{"compound": "BaP₃NO₁₁", "space_group": "P2₁/c", "method": "DFT (r2SCAN)", "volume of the conventional unit cell (64 atoms) [Å³]": 1042}
{"compound": "HfZr2Pd", "space_group": "P4/mmm", "method": "BEEF-vdW", "unit cell volume [Å³]": 83.16, "number of formula units Z": 1}
{"compound": "BaZn₂Si", "space_group": "R3m", "method": "DFT (r2SCAN)", "unit-cell volume (hexagonal axes) [Å³]": 286.2, "number of atoms in the cell": 12, "volume per atom [Å³]": 23.85}
{"compound": "MgGaGe", "space_group": "P4/nmm", "method": "DFT (r2SCAN)", "unit cell volume [Å³]": 118.7, "number of formula units Z": 2}
{"compound": "In₃P₂As", "space_group": "P3m1", "method": "DFT-PBEsol", "conventional cell volume (Z = 1) [Å³]": 156.7}
{"compound": "NbTaGe", "space_group": "I4/mmm", "method": "hybrid DFT (HSE06)", "unit cell volume (Z = 4) [Å³]": 206.3}
{"compound": "Pd₄InPbBi₂", "space_group": "Cm", "method": "DFT (r2SCAN)", "volume of the conventional unit cell [Å³]": 329.6, "number of atoms in the cell": 16, "volume per atom [Å³]": 20.60}
{"compound": "Zr₂FeSi₂", "space_group": "C2/m", "method": "DFT (r2SCAN)", "volume of the conventional unit cell (Z = 4) [Å³]": 326.2, "volume per atom [Å³]": 16.31}
{"compound": "CeRuAsO", "space_group": "P4/nmm", "method": "DFT-PBEsol", "conventional cell volume (Z = 2) [Å³]": 130.2, "volume per atom [Å³]": 16.27}
{"compound": "AgAl₅", "space_group": "P2/m", "method": "DFT (r2SCAN)", "volume of the unit cell [Å³]": 97.10, "number of atoms in the cell": 6, "volume per atom [Å³]": 16.18}
{"compound": "Co2PdNi2", "space_group": "R-3m", "method": "EAM (force field)", "cell volume (hexagonal axes, 15 atoms) [Å³]": 179.3}
{"compound": "MgLu2Se4", "space_group": "Fd-3m", "method": "PET-OMat-S (machine-learned potential)", "unit cell volume (56 atoms) [Å³]": 1529, "volume per atom [Å³]": 27.30}
{"compound": "Ni₂As", "space_group": "P4/nmm", "method": "DFT (r2SCAN)", "conventional cell volume [Å³]": 74.17, "number of atoms in the cell": 6}
{"compound": "Ba2NiRhO6", "space_group": "Fm-3m", "method": "hybrid DFT (HSE06)", "conventional cell volume (Z = 4) [Å³]": 511.6}
{"compound": "YCoIrGe₂", "space_group": "I4̄m2", "method": "HISS", "unit cell volume (10 atoms) [Å³]": 163.7}
{"compound": "Sn₂SeS", "space_group": "Pmn2₁", "method": "r²SCAN+rVV10", "unit cell volume [Å³]": 207.2, "number of formula units Z": 2, "volume per atom [Å³]": 25.90}
{"compound": "LuTaN₂", "space_group": "P6₃/mmc", "method": "PET-OMAD-S (machine-learned potential)", "volume of the unit cell [Å³]": 90.01, "number of atoms in the cell": 8, "volume per atom [Å³]": 11.25}
{"compound": "Ga₆PbSi₄", "space_group": "R3̄c", "method": "DFT (r2SCAN)", "volume of the unit cell (hexagonal axes, 66 atoms) [Å³]": 1253}
{"compound": "Y₃AsS", "space_group": "P2₁/m", "method": "DFT (r2SCAN)", "unit cell volume [Å³]": 252.9, "number of formula units Z": 2}
{"compound": "Cd2InTaO6", "space_group": "R3", "method": "HISS", "volume of the conventional unit cell (hexagonal axes, Z = 3) [Å³]": 370.3}
{"compound": "Zn₅S₃Se₂", "space_group": "I4̄m2", "method": "PET-OMat-S (machine-learned potential)", "unit cell volume [Å³]": 430.4, "number of atoms in the cell": 20}
{"compound": "BeHgGe₂As₄", "space_group": "I4̄2m", "method": "DFT-PBEsol", "cell volume [Å³]": 353.8, "number of formula units Z": 2}
{"compound": "Rb₂CoO₃", "space_group": "Cmce", "method": "DFT-PBEsol", "remark": "not the ground state", "unit cell volume [Å³]": 869.4, "number of atoms in the cell": 48}
{"compound": "rock-salt hafnium nitride", "method": "DFT-PBE", "cell volume [Å³]": 92.09, "number of formula units Z": 4}